Formula & Symmetry & Case & Functional & Remark & Result \\
\hline
SrMnBi2 & I4/mmm & dilute Cu solute & r²SCAN+rVV10 & it replaces Mn; with a chemical potential of -0.19 eV for the replaced atom & heat of solution from its element 0.40 eV \\
Hf5Te4 & I4/m, tetragonal & single copper impurity atom & r²SCAN & it replaces Hf; with a chemical potential of -0.25 eV for the replaced atom & heat of solution from its element 0.73 eV \\
CoRu7 & P-6m2 & dilute P solute & r²SCAN & it replaces Ru; with a chemical potential of 0.0 eV for the replaced atom & heat of solution from its element -0.04 eV \\
orthorhombic CoSe2 & Pnnm & dilute Mn solute & r²SCAN & it replaces Co; with a chemical potential of -1.01 eV for the replaced atom & heat of solution from its element -1.09 eV \\
Ru & - & single arsenic impurity atom & r²SCAN & it replaces Ru & heat of solution from its element 0.76 eV; heat of solution at saturation 1.43 eV; change of volume 1.3 Å³ per solute atom; strongest binding with a neighbouring vacancy 0.63 eV \\
Cr2As & P-62m, hexagonal & single magnesium impurity atom & r²SCAN & it replaces Cr; with a chemical potential of 0.0 eV for the replaced atom & heat of solution from its element -0.48 eV \\
Li15Pd4 & I-43d & dilute Mn solute & r²SCAN & it replaces Li; with a chemical potential of -0.05 eV for the replaced atom & heat of solution from its element 0.14 eV \\
AlB2-type MnB2 & - & single copper impurity atom & r²SCAN & it replaces Mn; with a chemical potential of -0.86 eV for the replaced atom & heat of solution from its element 1.68 eV \\
delta-Al3FeSi2 & Pbcn, orthorhombic & single antimony impurity atom & r²SCAN & it replaces Si; with a chemical potential of 0.0 eV for the replaced atom & heat of solution from its element 0.91 eV \\
Ti5Si & R32, rhombohedral & single phosphorus impurity atom & r²SCAN & it replaces Si; with a chemical potential of -2.14 eV for the replaced atom & heat of solution from its element -2.67 eV \\
G-phase Al12Mn & - & single tin impurity atom & r²SCAN & it replaces Al; with a chemical potential of 0.0 eV for the replaced atom & heat of solution from its element 0.78 eV \\
Ga2Zn15Ca2 & R-3m, rhombohedral & single molybdenum impurity atom & r²SCAN & it replaces Ga; with a chemical potential of -0.25 eV for the replaced atom & heat of solution from its element 1.08 eV \\
ε-Fe2N & P-31m & dilute Mo solute & r²SCAN & it replaces Fe; with a chemical potential of -0.04 eV for the replaced atom & heat of solution from its element -0.42 eV \\
Rh2ThGe2 & I4/mmm, tetragonal & single arsenic impurity atom & r²SCAN & it replaces Ge; with a chemical potential of -0.73 eV for the replaced atom & heat of solution from its element -0.81 eV \\
C49 HfGe2 & - & single arsenic impurity atom & r²SCAN & it replaces Ge; with a chemical potential of -0.06 eV for the replaced atom & heat of solution from its element -0.04 eV \\
orthorhombic NiSi & Pnma, orthorhombic & dilute B on the Si site & r²SCAN & with a chemical potential of -0.31 eV for the replaced atom & heat of solution from its element 1.05 eV \\